According to r2SCAN+SOC, mobile holes (h⁺) in F7YZr (space group P2_1) (remark: The holes are so heavy that they may hop rather than move in bands, which the calculation assumes) has a thermopower S with 1e+18 carriers/cm³ at 900 K of 844 μV K⁻¹, a thermopower S with 1e+19 carriers/cm³ at 900 K of 646 μV K⁻¹, a thermopower S with 1e+20 carriers/cm³ at 900 K of 448 μV K⁻¹ and a thermopower S with 1e+21 carriers/cm³ at 900 K of 251 μV K⁻¹. According to r2SCAN+SOC, mobile holes (h⁺) in Cu2Se5Te2 (space group C2/m) (remark: The undoped crystal's own electrons and holes change the coefficient by 10 μV/K or more up to 10²¹ per cm³ at 300 K, up to 10²¹ at 600 K and up to 10²¹ at 900 K, and the second set's often at heavier doping and lower temperature too. Those values hang on the overlap, and on giving electrons and holes the same relaxation time. r2SCAN can close a real gap) has a thermopower S with 1e+18 carriers/cm³ at 900 K of 12 μV K⁻¹, a thermopower S with 1e+19 carriers/cm³ at 900 K of 13 μV K⁻¹, a thermopower S with 1e+20 carriers/cm³ at 900 K of 18 μV K⁻¹ and a thermopower S with 1e+21 carriers/cm³ at 900 K of 52 μV K⁻¹. According to r2SCAN+SOC, free carriers (electrons) in CaF6MgZn (space group P-31c) has a thermopower S with 1e+18 carriers/cm³ at 900 K of -564 μV K⁻¹, a thermopower S with 1e+19 carriers/cm³ at 900 K of -367 μV K⁻¹ and a thermopower S with 1e+20 carriers/cm³ at 900 K of -183 μV K⁻¹. At the r2SCAN+SOC level, electrons in CaSnN2 (space group R-3m) shows a thermopower S with 1e+18 carriers/cm³ at 900 K of -436 μV K⁻¹, a thermopower S with 1e+19 carriers/cm³ at 900 K of -244 μV K⁻¹ and a thermopower S with 1e+20 carriers/cm³ at 900 K of -91 μV K⁻¹. According to r2SCAN+SOC, holes in Sr3Ga2As4 (space group C2/c) has a thermopower S with 1e+18 carriers/cm³ at 900 K of 526 μV K⁻¹, a thermopower S with 1e+19 carriers/cm³ at 900 K of 339 μV K⁻¹, a thermopower S with 1e+20 carriers/cm³ at 900 K of 166 μV K⁻¹ and a thermopower S with 1e+21 carriers/cm³ at 900 K of 64 μV K⁻¹. According to HSE06+SOC, mobile holes (h⁺) in CdGa4Sb4Se (space group R3m) has a thermopower S with 1e+18 carriers/cm³ at 900 K of 345 μV K⁻¹, a thermopower S with 1e+19 carriers/cm³ at 900 K of 290 μV K⁻¹ and a thermopower S with 1e+20 carriers/cm³ at 900 K of 144 μV K⁻¹. According to HSE06+SOC, mobile holes (h⁺) in AgAl5Te8 (space group P-42m) has a thermopower S with 1e+18 carriers/cm³ at 900 K of 726 μV K⁻¹, a thermopower S with 1e+19 carriers/cm³ at 900 K of 528 μV K⁻¹, a thermopower S with 1e+20 carriers/cm³ at 900 K of 330 μV K⁻¹ and a thermopower S with 1e+21 carriers/cm³ at 900 K of 132 μV K⁻¹. At the r2SCAN+SOC level, electrons in Sr3CaTe4 (space group Cmmm) shows a thermopower S with 1e+18 carriers/cm³ at 900 K of -628 μV K⁻¹, a thermopower S with 1e+19 carriers/cm³ at 900 K of -430 μV K⁻¹, a thermopower S with 1e+20 carriers/cm³ at 900 K of -238 μV K⁻¹ and a thermopower S with 1e+21 carriers/cm³ at 900 K of -85 μV K⁻¹. At the r2SCAN+U+SOC level, free carriers (electrons) in AlO4W (space group C2/m) shows a thermopower S with 1e+18 carriers/cm³ at 900 K of -822 μV K⁻¹, a thermopower S with 1e+19 carriers/cm³ at 900 K of -623 μV K⁻¹, a thermopower S with 1e+20 carriers/cm³ at 900 K of -425 μV K⁻¹ and a thermopower S with 1e+21 carriers/cm³ at 900 K of -226 μV K⁻¹. At the HSE06+SOC level, electrons in K2Cd(SeO3)2 (space group R-3m) shows a thermopower S with 1e+18 carriers/cm³ at 900 K of -715 μV K⁻¹, a thermopower S with 1e+19 carriers/cm³ at 900 K of -518 μV K⁻¹, a thermopower S with 1e+20 carriers/cm³ at 900 K of -327 μV K⁻¹ and a thermopower S with 1e+21 carriers/cm³ at 900 K of -168 μV K⁻¹. At the r2SCAN+SOC level, free carriers (electrons) in FNbO4Zr (space group P222_1) shows a thermopower S with 1e+18 carriers/cm³ at 900 K of -784 μV K⁻¹, a thermopower S with 1e+19 carriers/cm³ at 900 K of -585 μV K⁻¹, a thermopower S with 1e+20 carriers/cm³ at 900 K of -388 μV K⁻¹ and a thermopower S with 1e+21 carriers/cm³ at 900 K of -197 μV K⁻¹. According to HSE06+SOC, free carriers (electrons) in BaGa2O7Sb2 (space group R32) has a thermopower S with 1e+18 carriers/cm³ at 900 K of -701 μV K⁻¹, a thermopower S with 1e+19 carriers/cm³ at 900 K of -502 μV K⁻¹, a thermopower S with 1e+20 carriers/cm³ at 900 K of -304 μV K⁻¹ and a thermopower S with 1e+21 carriers/cm³ at 900 K of -107 μV K⁻¹.